{"formula": "monoclinic C14H12B2F8N2O2", "sg": "P2_1/c", "xc": "r²SCAN+rVV10", "volume of the unit cell [Å³]": 762.4, "number of atoms in the cell": 80, "volume per atom [Å³]": 9.530}
{"formula": "orthorhombic Ba4P2O", "sg": "Cmce", "xc": "PET-MAD-S 1.6 (machine-learned potential)", "volume of the unit cell [Å³]": 891.7, "number of atoms in the cell": 28}
{"formula": "galaxite (manganese aluminum oxide)", "xc": "r²SCAN", "volume of the unit cell [Å³]": 549.9, "number of atoms in the cell": 56, "volume per atom [Å³]": 9.820}
{"formula": "Tl2HgSiTe4", "sg": "C222", "xc": "r²SCAN+rVV10", "volume of the unit cell (Z = 2) [Å³]": 520.3}